First-principles data

Task: estimate the DFT (r2SCAN) result for Sr4Ga2O7 (No. 14).
Answer: electron DOS mass m_de 0.41 m_0, N_C (300 K) 6.5e+18 per cm³, energy distance from the lowest conduction band to the next 0.54 eV, hole mass 5.8 m_0, valence band DOS mass 5.9 m_0 and effective density of states for holes at T = 300 K 3.6e+20 per cm³

Q: What does DFT (r2SCAN) give for GeF2 (No. 19)?
A: The refractive index for light polarized along the a axis is 1.702, the n_b is 1.778 and the n (E ∥ c) is 1.747.

Task: estimate the DFT (r2SCAN) result for Ba5Sc6O14 (No. 36).
Answer: electron DOS mass m_de 0.53 m_0, N_C (300 K) 9.7e+18 per cm³, energy distance from the lowest conduction band to the next 0.72 eV, hole mass 19 m_0, valence band DOS mass 14 m_0 and effective density of states for holes at T = 300 K 1.3e+21 per cm³

Task: estimate the DFT (r2SCAN) result for Ag2CuPO4 (No. 1).
Answer: rigidity modulus 21.7 GPa, Young's modulus of elasticity 59.7 GPa, Poisson's ratio 0.37, mass density 6.10 g/cm3, bulk modulus 74.2 GPa and A_U 1.8

Q: What does r²SCAN+rVV10 give for SrBe2N2 (I4/mcm)?
A: The bulk elastic modulus is 115 GPa.

Task: estimate the r²SCAN+rVV10 result for Ba3Te2S (No. 164).
Answer: maximum phonon wavenumber 216 cm⁻¹, highest longitudinal-optic mode frequency at the Brillouin zone centre 216 cm⁻¹, first moment of the normalized phonon density of states 97 cm⁻¹, Debye temperature θ_D from the average phonon frequency 186 K, width of the widest forbidden frequency range between phonon bands 0 cm⁻¹ and phonon zero-point energy E_ZP 18.0 meV per atom

Task: estimate the DFT (r2SCAN) result for YMnCoSi2 (No. 119).
Answer: wavelength at the reflectance minimum 400 nm and dip reflectivity R_dip 43 %

Task: estimate the DFT (r2SCAN) result for GaP (No. 194).
Answer: mass density 4.944 g/cm3, average nearest-neighbour interatomic distance 2.567 Å, lattice constant a 3.595 Å, c-axis lattice parameter 6.042 Å and min. NN distance for Ga 2.567 Å
As measured, GaP (zincblende, F-43m) has a density of 4.13 g/cm³ (300 K).